Computed values

GaZr₂MoN₅ [P1] by r²SCAN → theoretical band gap 0.35 eV
In₂VCl₂F₂ [C2/m] by r²SCAN+U+rVV10 → hole density of states mass 8.5 m_e, effective density of valence states at 300 K 6.3e+20 per cm³, distance to the next valence band of its spin 0.00 eV
Y₂AcIn₃Te₆ [C2/m] by r²SCAN+rVV10 → mean Bader charge (Y) 1.83 e, mean Bader charge (In) 0.55 e, mean Bader charge (Ac) 1.87 e, mean Bader charge (Te) -1.20 e
Ga₂MoO₄(SeO₃)₂ [Pnma] by r²SCAN → mean Bader charge (Ga) 2.05 e, mean Bader charge (Mo) 2.73 e, mean Bader charge (Se) 2.17 e, mean Bader charge (O) -1.12 e
In4PAsSb2 [Pmm2], at 6 GPa by r²SCANh → theoretical band gap 0.97 eV
Na₄BaSb₂ [R-3m] by HSE → theoretical band gap 1.42 eV
Ir₃PdGe₄ [Pm] by r²SCAN → states at Fermi level with spin-orbit coupling 0.29 per eV per atom
Li₂CaTiO₄ [I-42m] by HSE → theoretical band gap 6.25 eV